DFT results

Q: What does r2SCAN give for AgGa5S8 (P-42m)?
A: The total magnetic moment is 0.00 μB/formula unit.